DFT results

Ag2CuRu (P3m1); rev-vdW-DF2; unit cell volume (Z = 1) 59.61 Å³; volume per atom 14.90 Å³
BaNiF6 (R-3m); GGA-PBEsol; unit-cell volume (hexagonal axes, Z = 3) 321.6 Å³
Sn3SiO8 (Immm); r²SCAN; unit cell volume 263.2 Å³; number of formula units Z 2
rhombohedral AlBiO3; HSE06; unit-cell volume (hexagonal axes) 333.3 Å³; number of atoms in the cell 30
Ca2InLiSi2 (Pnma); r²SCAN; unit cell volume (Z = 4) 526.8 Å³
CCuTi3 (Pm-3m); r²SCAN; cell volume V 70.05 Å³; number of formula units Z 1
Ni5ScSn5Zr4 (R3m); GGA-PBE; volume of the unit cell (hexagonal axes) 873.0 Å³; number of formula units Z 3
Pt3SnTe8 (P-3m1); MACE-MPA-0 (machine-learned potential); unit cell volume (Z = 1) 324.4 Å³; volume per atom 27.03 Å³
C11b niobium disilicide (I4/mmm); GGA-PBEsol; cell volume V (Z = 2) 86.98 Å³
Ge4TiW (P4/mmm); r²SCAN; unit cell volume (6 atoms) 92.48 Å³; volume per atom 15.41 Å³
GeLa3N (Pm-3m); r2SCAN+rVV10; cell volume 125.6 Å³; number of atoms in the cell 5
Cd4Sb2Se (P-6m2); LDA; cell volume V (Z = 1) 227.0 Å³
GeHf3Ir3Si2 (P-62m); r²SCAN; unit cell volume 143.5 Å³; number of formula units Z 1
C2Fe4GeSc2Si (Amm2); PET-OMat-S (machine-learned potential); cell volume 249.8 Å³; number of atoms in the cell 20
Ta2Se3 (P21/m); GGA-PBEsol; unit cell volume 193.6 Å³; number of formula units Z 2; volume per atom 19.36 Å³
AgNaSe (Cmme); GGA-PBEsol; volume of the conventional unit cell (Z = 4) 320.4 Å³
A15 trichromium silicide; PET-OMat-S (machine-learned potential); volume of the conventional unit cell (8 atoms) 91.96 Å³
In4Pd (Ccce); GGA-PBE; volume of the unit cell (Z = 4) 494.5 Å³; volume per atom 24.72 Å³
AsGa3P2 (P3m1); GGA-PBEsol; volume of the unit cell (Z = 1) 125.7 Å³
Mn3Ir (Pm-3n); GGA-PBEsol (remark: not the ground state); unit cell volume 93.58 Å³; number of atoms in the cell 8
AgAlGaNi (F-43m); GGA-PBEsol; volume of the unit cell (16 atoms) 221.4 Å³
BCuGe4N4 (P-43m); PET-MAD-S 1.6+D3(BJ) (machine-learned potential); volume of the unit cell (Z = 1) 261.0 Å³; volume per atom 26.10 Å³
AgSbS2 (Pnma); HSE06; volume of the unit cell 385.1 Å³; number of formula units Z 4
Cd4SSeTe2 (Aem2); GGA-PBEsol; volume of the unit cell (32 atoms) 963.2 Å³; volume per atom 30.10 Å³